Calculated properties

formula & symmetry & case & method & result \\
\hline
orthorhombic TiCuSi & Pnma & - & r2SCAN & energy of formation -0.6 eV/atom \\
trigonal BaYPt$_2$Ga$_2$ & P$\bar{3}$m1 & - & r2SCAN & bulk modulus 78 GPa \\
tetragonal ordered Cd$_{0.2}$Zn$_{0.8}$Te & I$\bar{4}$ & temperature: 300 & HSE06 & lattice thermal conductivity in its best direction at 300 K by the Boltzmann equation in HSE06 8.70 W/(m K); mean lattice thermal conductivity with one isotope of each element at 300 K by the Boltzmann equation in HSE06 8.79 W/(m K); share of the heat-carrying phonons' scattering that is by four-phonon collisions at 300 K by the Boltzmann equation in HSE06 15.8 %; free path beyond which half of the heat is carried at 300 K by the Boltzmann equation in HSE06 205.9 nm; lattice thermal conductivity along a at 300 K by the Boltzmann equation in HSE06 8.70 W/(m K); lattice thermal conductivity along b at 300 K by the Boltzmann equation in HSE06 8.70 W/(m K) \\
rhombohedral LaThN$_2$ & R$\bar{3}$m & - & r2SCAN & bulk modulus 155 GPa \\
monoclinic FeSeS & P2$_1$/c & at 600 K & r2SCAN & lattice thermal conductivity within one 100 nm grain (a) 7.9 W/(m K); lattice thermal conductivity within one 100 nm grain (b) 8.4 W/(m K); lattice thermal conductivity within one 100 nm grain (c) 8.7 W/(m K) \\
monoclinic Ba$_3$Al$_{10}$TiO$_{20}$ & C2/m & - & r2SCAN & bulk modulus 134 GPa \\
tetragonal LiSc$_4$O$_5$ & I4/m & - & r2SCAN+rVV10 & bulk modulus 180 GPa \\
cubic Co$_2$BeSi & Fm$\bar{3}$m & - & r2SCAN & volume 9 Å³/atom \\
Sr4SbNTe & Cmcm & at 300 K & r2SCAN+rVV10 & frequency below which heat is carried (50%) 41 cm-1; frequency below which heat is carried (90%) 190 cm-1 \\
Y6PSe2S3 & C2/m & - & r2SCAN & daylight through a 10 nm film 79 %; width of hyperbolic range 0.00 eV; mean interband ε2 from 800 to 2500 nm 27 \\
rhombohedral CuFeO$_3$ & R$\bar{3}$ & - & r2SCAN+U+rVV10 & bulk modulus 213 GPa \\
cubic Ba$_2$GaNbO$_6$ & Fm$\bar{3}$m & - & r2SCAN & energy of formation -2.9 eV/atom \\
(100)-oriented BaCaGa₄O₈ surface & Imm2 & terminated by BaCaO₂ over O, from the bulk band edges & r2SCAN & surface electron affinity 1.9 eV \\
tetragonal Ti$_3$VRu$_2$ & P4/mmm & - & r2SCAN & interband ε2 (0.5 eV) 41; interband ε2 (0.75 eV) 24; interband ε2 (1 eV) 21; interband ε2 (1.25 eV) 25; interband ε2 (1.5 eV) 31; interband ε2 (2 eV) 32 \\
tetragonal ZnInGa$_6$ & P4/mmm & - & r2SCAN & colour CIELAB (L*) 97; colour CIELAB (a*) 0.00; colour CIELAB (b*) 0.00; colour CIELAB (C*) 0.00 \\
TiNbSi & P-62m & - & r2SCAN & wavelength (dip in reflectance) 440 nm; reflectance (dip in reflectance) 41 % \\